Computed values

In$_8$CdY$_7$Te$_{16}$ (R$\bar{3}$m) | HSEsol | total spin moment 0.00 μB/formula unit
NiMoFe$_2$Ta$_2$ (C2/m) | r²SCAN (remark: another spin order may be lower) | total spin moment 1.85 μB/formula unit
CaGe$_2$F$_6$ (Pnnm) | GGA-PBE | total spin moment 0.00 μB/formula unit
MnSrCs$_2$I$_2$Br$_4$ (I4/mmm) | HSEsol (remark: another spin order may be lower) | total spin moment 5.0 μB/formula unit
Zn$_2$V (Cmcm) | r²SCAN | total spin moment 0.00 μB/formula unit
CuLuS$_2$ (P3m1) | r²SCAN | total spin moment 0.00 μB/formula unit
MnRuLa$_2$O$_6$ (Fm$\bar{3}$m) | HSE (remark: another spin order may be lower) | total spin moment 3.34 μB/formula unit
SnPtTe (Pbca) | BEEF-vdW | total spin moment 0.00 μB/formula unit
MoNiF$_6$ (R$\bar{3}$) | M06-SX | total spin moment 0.00 μB/formula unit
FeMnSi (Pnma) | r²SCAN | total spin moment 5.0 μB/formula unit
sillenite-type TiBi$_{12}$O$_{20}$ | r²SCAN+rVV10 | total spin moment 0.00 μB/formula unit
Ca3MgTeSeBr4 (R3m) | HSE06+D3 | total spin moment 0.00 μB/formula unit